Crystal  Symmetry  Functional  Result
LiTlPaCl6  P-31c  r2SCAN+rVV10  electron density of states mass 19 m_e; effective density of conduction states at 300 K 2.1e+21 per cm³; distance to the next conduction band of its spin 0.00 eV; distance to the conduction bottom of the other spin 0.34 eV; hole density of states mass 24 m_e; effective density of valence states at 300 K 3e+21 per cm³
C10H8Cl2O3  Cc  r2SCAN+rVV10  electron density of states mass 8.0 m_e; effective density of conduction states at 300 K 5.6e+20 per cm³; distance to the next conduction band 0.00 eV; hole mass 5.3 m_e; hole density of states mass 7.3 m_e; effective density of valence states at 300 K 4.9e+20 per cm³
FrAsP2O8  P-3  r2SCAN  electron density of states mass 1.2 m_e; effective density of conduction states at 300 K 3.2e+19 per cm³; distance to the next conduction band 2.55 eV; hole mass 4.1 m_e; hole density of states mass 7.8 m_e; effective density of valence states at 300 K 5.4e+20 per cm³
Na2Cu2B12O21  C2/c  r2SCAN  electron density of states mass 19 m_e; effective density of conduction states at 300 K 2.1e+21 per cm³; distance to the next conduction band of its spin 0.00 eV; hole mass 27 m_e; hole density of states mass 14 m_e; effective density of valence states at 300 K 1.3e+21 per cm³
Na2PO2N  Cmc21  r2SCAN  electron density of states mass 0.51 m_e; effective density of conduction states at 300 K 9.3e+18 per cm³; distance to the next conduction band 3.02 eV; hole mass 8.0 m_e; hole density of states mass 11 m_e; effective density of valence states at 300 K 8.9e+20 per cm³
Na4OAt2  I4/mmm  r2SCAN+rVV10  electron density of states mass 0.23 m_e; effective density of conduction states at 300 K 2.7e+18 per cm³; distance to the next conduction band 1.85 eV; hole mass 5.3 m_e; hole density of states mass 7.2 m_e; effective density of valence states at 300 K 4.9e+20 per cm³
Ca2CuUS5  Cmc21  r2SCAN  electron density of states mass 6.7 m_e; effective density of conduction states at 300 K 4.4e+20 per cm³; distance to the next conduction band of its spin 0.00 eV; hole mass 1.7 m_e; hole density of states mass 2.3 m_e; effective density of valence states at 300 K 8.6e+19 per cm³
C30H18F4  P-1  r2SCAN+rVV10  electron density of states mass 3.4 m_e; effective density of conduction states at 300 K 1.6e+20 per cm³; distance to the next conduction band 0.72 eV; hole mass 7.9 m_e; hole density of states mass 6.0 m_e; effective density of valence states at 300 K 3.7e+20 per cm³
Fr2PdTe2  Immm  r2SCAN+rVV10  electron density of states mass 1.9 m_e; effective density of conduction states at 300 K 6.8e+19 per cm³; distance to the next conduction band 1.98 eV; hole mass 0.87 m_e; hole density of states mass 1.4 m_e; effective density of valence states at 300 K 4.2e+19 per cm³
Ba2CaIn2As4  C2/m  r2SCAN+rVV10  electron density of states mass 0.40 m_e; effective density of conduction states at 300 K 6.3e+18 per cm³; distance to the next conduction band 0.58 eV; hole mass 0.69 m_e; hole density of states mass 1.9 m_e; effective density of valence states at 300 K 6.4e+19 per cm³
Na2LiTiCl6  P1  r2SCAN+U  electron density of states mass 8.9 m_e; effective density of conduction states at 300 K 6.6e+20 per cm³; distance to the next conduction band of its spin 0.01 eV; distance to the conduction bottom of the other spin 0.64 eV; hole mass 11 m_e; hole density of states mass 7.4 m_e
GaPuCl5  C2/c  r2SCAN+rVV10  electron density of states mass 1.2 m_e; effective density of conduction states at 300 K 3.1e+19 per cm³; distance to the next conduction band of its spin 0.05 eV; hole mass 4.9 m_e; hole density of states mass 4.2 m_e; effective density of valence states at 300 K 2.2e+20 per cm³
CsKPH  P3m1  r2SCAN+rVV10  electron density of states mass 0.35 m_e; effective density of conduction states at 300 K 5.3e+18 per cm³; distance to the next conduction band 1.30 eV; hole mass 2.1 m_e; hole density of states mass 3.5 m_e; effective density of valence states at 300 K 1.6e+20 per cm³
CaCm2S4  I-42d  r2SCAN  electron density of states mass 0.98 m_e; effective density of conduction states at 300 K 2.4e+19 per cm³; distance to the next conduction band of its spin 0.12 eV; hole mass 0.60 m_e; hole density of states mass 1.2 m_e; effective density of valence states at 300 K 3.2e+19 per cm³
BaSrBr4  R-3m  r2SCAN+rVV10  electron density of states mass 0.65 m_e; effective density of conduction states at 300 K 1.3e+19 per cm³; distance to the next conduction band 0.47 eV; hole mass 1.0 m_e; hole density of states mass 3.4 m_e; effective density of valence states at 300 K 1.5e+20 per cm³
BaMn6O12  C2/m  r2SCAN+U  electron density of states mass 6.1 m_e; effective density of conduction states at 300 K 3.8e+20 per cm³; distance to the next conduction band of its spin 0.01 eV; hole mass 26 m_e; hole density of states mass 16 m_e; effective density of valence states at 300 K 1.5e+21 per cm³